We ran r²SCAN on SrIrO4 (Cmc21) and found that its mean Bader basin volume (Sr) is 16.1 Å³, its mean Bader basin volume (Ir) is 10.8 Å³ and its mean Bader basin volume (O) is 13.1 Å³. We ran r²SCAN on ilmenite-type CuVO3 (R-3) (ε_[0001] = +3%, uniaxial) and found that its lattice constant a is 4.903 Å, its lattice constant c is 14.48 Å, its density is 5.369 g/cm³, its mean distance to the nearest neighbour is 1.830 Å, its shortest distance from O to its first shell of neighbours is 1.777 Å and its longest distance from O to its first shell of neighbours is 2.263 Å. When La2PtCuAs2O2 (P-4m2) is calculated with r²SCAN, the permittivity at 633 nm (ε1) is 6.1 and the permittivity at 633 nm (ε2) is 0.81. As measured, AlP (F-43m) has a band gap of 2.43 eV. We ran HSE06 on zinc-blende AlP (structure from r2SCAN relaxation) and found that its calculated band gap is 2.3 eV.